Computed values

beta-MoB in Cmcm was studied in r²SCAN-L, where its cell volume V equals 83.04 Å³ and its number of formula units Z equals 4. Within DFT (r2SCAN), VCo5 in C2/m (remark: doubtful) is found to have a cell volume V of 133.8 Å³ and a number of atoms in the cell of 12. antiperovskite Mn4N in Pm-3m was studied in BEEF-vdW, where its cell volume V (5 atoms) equals 58.36 Å³. Within DFT (r2SCAN), AcPtInSn2 in No. 99 is found to have a cell volume V (10 atoms) of 263.2 Å³. Within TPSS, Y3InO in No. 221 is found to have a cell volume V (Z = 1) of 107.8 Å³ and a volume per atom of 21.55 Å³. Within MACE-MPA-0 (machine-learned potential), Rh2NiAl in P4/mmm is found to have a cell volume V of 52.22 Å³, a number of atoms in the cell of 4 and a volume per atom of 13.06 Å³. Within PET-OMat-S (machine-learned potential), NiAg3 in No. 221 is found to have a cell volume V of 63.84 Å³, a number of atoms in the cell of 4 and a volume per atom of 15.96 Å³. Within hybrid DFT (HSE06), Pu2SOF2 in No. 115 is found to have a cell volume V of 106.3 Å³ and a number of formula units Z of 1. Cu9Si in Cmmm was studied in DFT (r2SCAN), where its cell volume V equals 230.2 Å³ and its number of formula units Z equals 2. K2SO4 in Pnma was studied in r²SCAN+D3, where its cell volume V equals 419.2 Å³ and its number of formula units Z equals 4. Within HSE06+D3(BJ), Pt2ZrTiS4Se4 in No. 12 is found to have a cell volume V of 471.1 Å³ and a number of formula units Z of 2. TiRuGa in P-62m was studied in DFT (r2SCAN), where its cell volume V equals 132.0 Å³, its number of formula units Z equals 3 and its volume per atom equals 14.66 Å³. Sr3PbGe2Se8 in No. 5 was studied in DFT (PBEsol), where its cell volume V (28 atoms) equals 783.0 Å³. Within DFT (r2SCAN), Sc3Y2Al2N7 in R-3m is found to have a cell volume V (hexagonal axes, Z = 3) of 478.6 Å³. Within r²SCAN+rVV10, RbAg2CuTe2 in No. 12 is found to have a cell volume V (Z = 4) of 639.6 Å³. Within r²SCAN+U, MoO2 in No. 141 is found to have a cell volume V of 155.3 Å³ and a number of atoms in the cell of 12. Within optB88-vdW, ScCuS2 in No. 113 is found to have a cell volume V (Z = 2) of 142.4 Å³. ordered WSi0.5Ge0.5 in No. 10 was studied in PET-OMAD-S (machine-learned potential), where its cell volume V equals 59.50 Å³ and its number of atoms in the cell equals 4. BaSr5O6 in No. 12 was studied in hybrid DFT (HSE06), where its cell volume V equals 428.7 Å³ and its number of atoms in the cell equals 24. Within Stillinger-Weber (force field), CdZn5Se4TeS in No. 143 is found to have a cell volume V (12 atoms) of 288.0 Å³. Within MACE-MPA-0 (machine-learned potential), LaCu2BiO2Se2 in No. 99 is found to have a cell volume V of 145.2 Å³ and a number of formula units Z of 1. Within hybrid DFT (HSE06), ordered Mg0.5Cd0.5Cu2O3 in No. 25 is found to have a cell volume V (12 atoms) of 131.0 Å³. Within r²SCAN+rVV10, KCuP2S6 in No. 1 is found to have a cell volume V (Z = 1) of 215.4 Å³. Zr4Se3S in I4mm was studied in DFT (PBEsol), where its cell volume V equals 306.2 Å³, its number of formula units Z equals 2 and its volume per atom equals 19.14 Å³. Ta3Ge5Si in No. 5 was studied in DFT (PBE), where its cell volume V (18 atoms) equals 289.9 Å³ and its volume per atom equals 16.11 Å³. Within BLYP, Cs2AgBiBr6 in Fm-3m is found to have a cell volume V (40 atoms) of 1632 Å³. Within PET-OMAD-S (machine-learned potential), alpha-LiAlO2 in R-3m is found to have a cell volume V (hexagonal axes) of 96.46 Å³, a number of formula units Z of 3 and a volume per atom of 8.039 Å³. rutile MgF2 was studied in B3LYP, where its cell volume V (6 atoms) equals 66.48 Å³ and its volume per atom equals 11.08 Å³. Within DFT (PBEsol), YNi4Cd in No. 216 is found to have a cell volume V (24 atoms) of 332.0 Å³. La4TiTeSe2 in No. 139 was studied in DFT (PBEsol), where its cell volume V (16 atoms) equals 468.4 Å³. Within r²SCAN+D3(BJ), Sc2Si2O7 in No. 11 is found to have a cell volume V (Z = 2) of 243.8 Å³. Pb4SnS5 in No. 166 was studied in DFT (PBEsol), where its cell volume V (hexagonal axes) equals 758.6 Å³ and its number of formula units Z equals 3.